DFT results

compound & symmetry & functional & result \\
\hline
MoTeSe & P-6m2 & r2SCAN+rVV10 & volume of the conventional unit cell 138.1 Å³; number of formula units Z 2 \\
ZnCr2O6 & C2/m & r2SCAN+U & volume of the conventional unit cell (Z = 2) 222.1 Å³; volume per atom 12.34 Å³ \\
Sr4Cu4Cd & P-3m1 & r2SCAN meta-GGA & volume of the conventional unit cell 266.1 Å³; number of atoms in the cell 9; volume per atom 29.57 Å³ \\
TaW2Cr & Imm2 & HSEsol & volume of the conventional unit cell 119.4 Å³; number of formula units Z 2 \\
Pt4Zn2InGa & Amm2 & r2SCAN meta-GGA & volume of the conventional unit cell 486.2 Å³; number of formula units Z 4 \\
LiSeH & P41 & r2SCAN+rVV10 & volume of the conventional unit cell 213.5 Å³; number of atoms in the cell 12 \\
Rb2CuInCl6 & R3 & r2SCAN+rVV10 & volume of the conventional unit cell (hexagonal axes) 786.6 Å³; number of formula units Z 3 \\
NbTlAlAs2 & P-4m2 & PET-OMat-S (machine-learned potential) & volume of the conventional unit cell (Z = 1) 128.0 Å³ \\
TlPaWO6 & Imma & r2SCAN meta-GGA & volume of the conventional unit cell (Z = 4) 637.9 Å³ \\
TlIn2VCl6 & P21/c & r2SCAN+U+rVV10 & volume of the conventional unit cell 538.6 Å³; number of formula units Z 2 \\
Mg2TiO4 & P-3m1 & r2SCAN+rVV10 & volume of the conventional unit cell 157.0 Å³; number of atoms in the cell 14; volume per atom 11.22 Å³ \\
GeSi7 & P-43m & r2SCAN meta-GGA & volume of the conventional unit cell 163.3 Å³; number of formula units Z 1; volume per atom 20.41 Å³ \\
Ba2BeAs2 & Cmc21 & HSE06 hybrid DFT & volume of the conventional unit cell 613.6 Å³; number of atoms in the cell 20; volume per atom 30.68 Å³ \\
Li2Bi2SeS & Pm & DFT (PBEsol) & volume of the conventional unit cell 150.3 Å³; number of formula units Z 1 \\
Zr4FeNi & I422 & r2SCAN meta-GGA & volume of the conventional unit cell (12 atoms) 222.9 Å³; volume per atom 18.57 Å³ \\
CuPt-type InGaP2 & - & GFN1-xTB (tight binding) & volume of the conventional unit cell (hexagonal axes) 289.4 Å³; number of formula units Z 3 \\